First-principles data

RbAgSe (F-43m)
functional: PBE
cell volume V (Z = 4): 387.6 Å³

Pt2Mo-type VNi2 (Immm)
functional: MEAM (force field)
remark: doubtful: it relaxed to a cell whose proportions differ from the given one's by over 8%
cell volume: 72.85 Å³
number of atoms in the cell: 6

Au2Ga (P6_3/mmc)
functional: LDA
cell volume (6 atoms): 109.6 Å³

Cd2Hg3S3Se2 (Imm2)
functional: r2SCAN
volume of the unit cell: 542.5 Å³
number of formula units Z: 2

Hf4CuP (P4/mcc)
functional: PBEsol
unit cell volume (12 atoms): 211.5 Å³
volume per atom: 17.63 Å³

ScZrTc4 (P63mc)
functional: r2SCAN
cell volume V (12 atoms): 202.4 Å³
volume per atom: 16.87 Å³

SrCu4In (F-43m)
functional: r2SCAN
unit cell volume (24 atoms): 397.2 Å³

Y3ScO6 (R3)
functional: PET-OMAD-S (machine-learned potential)
unit cell volume (hexagonal axes, 30 atoms): 405.1 Å³
volume per atom: 13.50 Å³

La4PSbAs2 (Cmmm)
functional: r2SCAN
unit cell volume: 489.2 Å³
number of formula units Z: 2

TiSnSb (Fddd)
functional: r2SCAN+D3(BJ)-ATM
conventional cell volume: 1032 Å³
number of formula units Z: 16

SnCd3Se2Te2 (C2/m)
functional: PBE
volume of the unit cell: 438.0 Å³
number of formula units Z: 2
volume per atom: 27.38 Å³

Ti8Co3Ag (P4/mmm)
functional: EAM (force field)
unit-cell volume: 192.0 Å³
number of atoms in the cell: 12

Cs2AcLaSe3S (Pm)
functional: PET-MAD-S 1.6 (machine-learned potential)
cell volume: 289.2 Å³
number of atoms in the cell: 8
volume per atom: 36.15 Å³

TaMnCoAl (F-43m)
functional: PBE
unit cell volume (Z = 4): 209.6 Å³

Li2Rh (Fm-3m)
functional: r2SCAN
unit cell volume (Z = 4): 189.2 Å³

SiGe (Imm2)
functional: PET-OMAD-S (machine-learned potential)
unit cell volume (12 atoms): 254.7 Å³